Computed values

At the r²SCAN+rVV10 level, a self-trapped electron in Zn4(P2S6)3 (C2/m) shows a polaron stabilization energy of 0.34 eV, a trap level below the conduction band edge of 1.35 eV and a lattice distortion energy of 1.01 eV. At the r2SCAN level, Mn4Co8Ge3P (Pm-3m, cubic) shows a bulk modulus B0 of 182 GPa. According to r²SCAN with HSE06 band edges, O vacancy in AlVO4 (I-4) (remark: further charges may be stable) has a transition level ε(2+/+) measured from the VBM of 0.31 eV, a transition level ε(2+/+) measured down from the CBM of 4.71 eV, a transition level ε(+/0) measured from the VBM of 2.81 eV and a transition level ε(+/0) measured down from the CBM of 2.20 eV. At the PET-OMat-S (machine-learned potential) level, GaPTe3Se (P1) shows a highest zone-center phonon frequency of the computed cell of 378.6 1/cm. At the r2SCAN level, CeRuAsO (P4/nmm, tetragonal) shows a ħω_p (intraband, unscreened) of 1.83 eV, a minimum unscreened plasma energy over polarizations of 0.56 eV, a solar absorptivity of the opaque material of 59 %, a visible transmittance T_vis at a film thickness of 10 nm of 36 % and an average interband dielectric loss factor ε″ over the 800–2500 nm band of 15. According to r2SCAN, YbNi2 (Fd-3m, cubic) has a net magnetic moment μ of 0.21 μB/atom. At the r2SCAN level, TiRhCu (C2/c, monoclinic) shows an average interband dielectric loss factor ε″ over the 800–2500 nm band of 29. According to r2SCAN, LiTlNd2Mo4O16 (C2/c, monoclinic) has a bulk modulus B0 of 50 GPa. At the r²SCAN+rVV10 level, Cs3AmO2Cl4 (C2/c) shows an Am–O nearest-neighbor distance of 1.81 angstrom, an Am–Cl nearest-neighbor distance of 2.75 angstrom and a Cs–O nearest-neighbor distance of 3.03 angstrom. According to r²SCAN+rVV10 with HSE06 band edges, Ga vacancy in GaTeCl (Pnnm) (in the growth that favours it most) (remark: further charges may be stable) has an energy of formation for net charge +2 with the electron chemical potential at the VBM of 1.78 eV, an energy of formation for net charge +1 with the electron chemical potential at the VBM of 1.58 eV, an energy of formation for net charge 0 with the electron chemical potential at the VBM of 2.12 eV, an energy of formation for net charge -1 with the electron chemical potential at the VBM of 3.39 eV, an energy of formation for net charge -2 with the electron chemical potential at the VBM of 5.47 eV and an energy of formation for net charge -3 with the electron chemical potential at the VBM of 7.63 eV. According to r²SCAN + spin-orbit coupling, BiMnSe2 (R-3m, rhombohedral) has a m_orb(Mn) for M ∥ c of 0.022 μB and an orbital moment per Mn atom (M ∥ a) of 0.023 μB. According to r²SCAN+rVV10, P21/c Bi2O3(10-1) on Cmc21 Cs2S3(010) has a work per unit area to separate the interface into two free surfaces of 0.637 J m⁻², a shortest distance across the interface of 2.83 angstrom and an interfacial dipole energy of 1.14 eV. At the r2SCAN level, Mg2Pd5Au (Pbam, orthorhombic) shows an average Bader volume per Mg atom of 5.4 Å³, an average Bader volume per Pd atom of 18.5 Å³ and an average Bader volume per Au atom of 20.7 Å³. According to r2SCAN, Mg4TiIn5 (P4/mmm) has a Ti 3d PDOS per atom integrated over occupied states of 2.9, a Ti 3d-band center vs. EF (occupied states) of -1.25 eV, an In 5s PDOS per atom integrated over occupied states of 1.3, an In 5s-band center vs. EF (occupied states) of -5.64 eV, an In 5p PDOS per atom integrated over occupied states of 2.7 and an In 5p-band center vs. EF (occupied states) of -3.07 eV. According to r²SCAN+rVV10, NaIn2PaTe4 (P2/m) has a density of states at the Fermi level of 0.43 per eV per atom. According to r2SCAN, SrLaAuSi3 (Fmmm, orthorhombic) has an interband ε2 at 3 eV of 14 and an interband ε2 at 5 eV of 7.9.